{"compound": "VCu", "space_group": "P4/mmm", "method": "PBEsol+DMFT", "coefficient of the T-linear term in the electronic heat capacity [mJ/(mol K²)]": 9.610}